Calculated properties

| Compound | Space group | Method | Result |
|---|---|---|---|
| orthorhombic tridymite (silicon(IV) oxide) | C222₁, #20 | revPBE+D3(BJ) | unit cell volume 314.3 Å³; number of formula units Z 8 |
| Ni2ZrAl | Fm-3m | rev-vdW-DF2 | cell volume V 226.6 Å³; number of formula units Z 4 |